Task: estimate the r2SCAN result for CuGaSe2, doped with 10^20.2 cm⁻³ Be, grown at 950 °C with anion share 1 and copper share 1 and 10^0 bar of hydrogen.
Answer: acceptor energy level 0.0408 eV